Calculated properties

According to r2SCAN+U shifted to the HSE06 gap, Sr2CoUO6 (P21/c, No. 14) has a static index of refraction (electronic only) of 2.07, an optical dielectric constant of 4.29, a real part of the complex refractive index at 589 nm of 2.13, a long-wavelength refractive-index anisotropy of 0.010, a 589 nm birefringence of 0.011 and an Abbe value of 22. At the DFT (r2SCAN) level, chalcopyrite BeSiN2 (I-42d) shows a vibrational free energy at 50 K of 118 meV atom⁻¹, a vibrational free energy at 100 K of 118 meV atom⁻¹, a vibrational free energy at 200 K of 116 meV atom⁻¹, a vibrational free energy at 298 K of 111 meV atom⁻¹, a vibrational free energy at 600 K of 70 meV atom⁻¹ and a vibrational free energy at 1000 K of -32 meV atom⁻¹. According to DFT (r2SCAN), CaNi4B4 (P42/n) has a bare Drude plasma energy of 3.82 eV, a smallest eigenvalue of the unscreened plasma frequency tensor of 3.56 eV, an energy of the lowest plasmon mode of 18.08 eV, a localized surface plasmon resonance quality factor −ε1/ε2 at 633 nm of 0.06, a solar absorptance αs (opaque) of 43 % and a fraction of daylight transmitted by a 10-nm-thick film of 32 %. At the DFT (r2SCAN) level, La3Lu5Pd4 (Pmm2, No. 25) shows a mass density of 8.92 g cm⁻³, an energy relative to competing phases of 52 meV atom⁻¹, an E_coh of 4.74 eV per atom and a D(EF) of 0.78 per eV per atom. According to DFT (r2SCAN), Sc3Ru3BP2 (P-62m, No. 189) has a mass density of 6.69 g cm⁻³, an energy relative to competing phases of -54 meV atom⁻¹, an E_coh of 6.03 eV per atom and a D(EF) of 0.19 per eV per atom. According to DFT (r2SCAN), elpasolite Cs2NaSmCl6 has an electronic DOS in a window of about ±0.2 eV centered on the Fermi energy of 0.835 states/eV per atom, a spin polarization ratio near the Fermi energy of 100 % and a largest local magnetic moment (spin contribution) of 4.979 Bohr magnetons. According to DFT (r2SCAN), InRhSbO6 (P-31c) has a DOS(EF) of 0.32 per eV per atom. At the DFT (r2SCAN) level, Rb2NaP (P63/mmc, No. 194) (+0.75% biaxial strain in the (0001) plane) shows a strain energy Es of 0.421 meV atom⁻¹ and a mean biaxial stress (tension positive) of 0.265 GPa. At the hybrid DFT (HSE06) level, TlCl (Pm-3m) shows a calculated smallest direct band-gap energy Eg,dir of 2.73 eV, a calculated energy gap including spin-orbit interaction of 2.22 eV and a calculated direct gap Eg,dir with spin-orbit coupling included of 2.56 eV. As measured, it has a smallest direct gap of 3.42 eV and a band gap of 3.22 eV (indirect). At the DFT (r2SCAN) level, ScCuAs2 (I4/mmm, No. 139) shows a distance between the nearest copper and arsenic atoms of 2.49 angstrom, a closest As–As contact distance of 2.65 angstrom and a distance between the nearest scandium and arsenic atoms of 2.81 angstrom. At the PBEsol+SOC level, Ca2IrAl3 (P63/mmc, No. 194) shows a phonon energy at 50% accumulation of the 77 K electrical resistivity of 17 meV. At the DFT (r2SCAN) level, Ga2SeS2 (Cc) shows a 1D u_rms(Ga) at 298 K of 0.105 angstrom, a 1D u_rms(Se) at 298 K of 0.101 angstrom and a 1D u_rms(S) at 298 K of 0.114 angstrom.